monoclinic Bi$_{2}$Rh$_{3}$Te$_{2}$ (C2/m, no. 12) by r²SCAN+rVV10 → layer spacing in the crystal 6.72 Å, shortest contact between layers 3.68 Å